Simulation summary

formula & symmetry & functional & result \\
\hline
Ba2ZrTiO6 & Fm-3m & r2SCAN & unit cell volume 550.5 Å³; number of atoms in the cell 40; volume per atom 13.76 Å³ \\
HgCd2Se2S & Cmc21 & r2SCAN+rVV10 & unit cell volume 658.3 Å³; number of formula units Z 4; volume per atom 27.43 Å³ \\
NbRh2Zn & P4/mmm & PBEsol & unit cell volume (4 atoms) 57.19 Å³ \\
monoclinic W-Mo compound WMo7 & P2/m, No. 10 & PBEsol & unit cell volume 122.9 Å³; number of formula units Z 1 \\
monoclinic Cu-Ag compound Cu3Ag & C2/m, No. 12 & r2SCAN & unit cell volume (Z = 4) 207.2 Å³; volume per atom 12.95 Å³ \\
Ga2Se5 & I4/m & r2SCAN+rVV10 & unit cell volume 340.8 Å³; number of atoms in the cell 14 \\
orthorhombic scandium palladium silicide (Sc2PdSi3) & Pmmn, No. 59 & r2SCAN & unit cell volume 203.8 Å³; number of formula units Z 2 \\
cubic Pd-Li compound Pd3Li & Pm-3m, No. 221 & PBE & unit cell volume 58.38 Å³; number of formula units Z 1 \\
monoclinic Ni5Zn4Te3O18 & C2/c, No. 15 & r2SCAN+U & unit cell volume 1314 Å³; number of atoms in the cell 120; volume per atom 10.95 Å³ \\
hexagonal lead germanide (PbGe) & P63/mmc, No. 194 & r2SCAN & unit cell volume 105.7 Å³; number of formula units Z 2 \\
rhombohedral Zn5S4Te & R3m, No. 160 & vdW-DF-cx & unit cell volume (hexagonal axes) 633.1 Å³; number of formula units Z 3 \\
tetragonal Ba-La-Y compound BaLa4Y4 & I4/mmm, No. 139 & vdW-DF3-opt2 & unit cell volume (18 atoms) 629.7 Å³; volume per atom 34.99 Å³ \\
potassium calcium fluoride fluoroperovskite & Pm-3m, No. 221 & r2SCAN & unit cell volume 86.15 Å³; number of atoms in the cell 5; volume per atom 17.23 Å³ \\
half-Heusler yttrium palladium bismuthide & - & r2SCAN & unit cell volume 298.9 Å³; number of formula units Z 4 \\
trigonal indium gallium nitride (InGa2N3) & P3m1, No. 156 & GFN1-xTB (tight binding) & unit cell volume (Z = 2) 170.5 Å³ \\
rhombohedral Ba-Rh-Sn compound BaRh2Sn & R-3m, No. 166 & MACE-MPA-0 (machine-learned potential) & unit cell volume (hexagonal axes, Z = 3) 312.6 Å³ \\
orthorhombic zinc monoantimonide & - & rVV10 & unit cell volume 413.6 Å³; number of atoms in the cell 16; volume per atom 25.85 Å³ \\
orthorhombic AlGaAsSb & Pmm2, No. 25 & PBEsol & unit cell volume (4 atoms) 103.2 Å³ \\
orthorhombic In2ZnSiN4 & Fmm2, No. 42 & PBEsol & unit cell volume (Z = 4) 406.2 Å³ \\
tetragonal hafnium zirconium titanium oxide (HfZr2TiO8) & I-4, No. 82 & LDA & unit cell volume 253.7 Å³; number of formula units Z 2 \\
cubic neodymium monoxide & Fm-3m, No. 225 & r2SCAN+rVV10 & unit cell volume 125.8 Å³; number of formula units Z 4 \\
ZnIn2SnSb4 & Amm2 & PBEsol & unit cell volume (16 atoms) 524.2 Å³ \\
hexagonal hafnium manganese oxide (Hf2MnO3) & P-62c, No. 190 & r2SCAN+rVV10 & unit cell volume 143.7 Å³; number of atoms in the cell 12; volume per atom 11.97 Å³ \\
tetragonal Ti-Pd compound Ti3Pd & I4/mmm, No. 139 & TPSS & unit cell volume (8 atoms) 127.8 Å³; volume per atom 15.97 Å³ \\
C15 V2Zr & - & PBE0 & unit cell volume 427.7 Å³; number of atoms in the cell 24 \\
hexagonal zirconium monotelluride & P-6m2, No. 187 & rSCAN & unit cell volume 48.42 Å³; number of atoms in the cell 2; volume per atom 24.21 Å³ \\
cubic palladium(II) selenide & Fm-3m, No. 225 & SevenNet-l3i5 (machine-learned potential) & unit cell volume (Z = 4) 151.3 Å³ \\
hcp ruthenium & P63/mmc, No. 194 & r2SCAN & unit cell volume (2 atoms) 27.09 Å³ \\
rhombohedral barium stannate & R-3m, No. 166 & SevenNet-0 (machine-learned potential) & unit cell volume (hexagonal axes, 45 atoms) 724.3 Å³; volume per atom 16.10 Å³ \\
Cs6OCl4 & R-3c & r2SCAN+rVV10 & unit cell volume (hexagonal axes, 66 atoms) 2467 Å³; volume per atom 37.38 Å³ \\
trigonal magnesium cadmium sulfide (MgCd5S6) & P3m1, No. 156 & r2SCAN & unit cell volume 299.4 Å³; number of formula units Z 1 \\
Nowotny–Juza lithium zinc phosphide & - & PBEsol & unit cell volume (Z = 4) 182.6 Å³ \\